Simulation summary

PBE+U run on Mn2NiO6W [No. 146] finished: largest spin moment on one atom = 4.600 μB
r2SCAN run on Mn2HgSeTe2 [Cm] (remark: not the ground state) finished: largest spin moment on one atom = 4.527 μB